Sc4ZrCo in P4/mmm by DFT-r2SCAN -> avg. Bader charge (Sc) 0.98 e, avg. Bader charge (Zr) -1.62 e, avg. Bader charge (Co) -2.29 e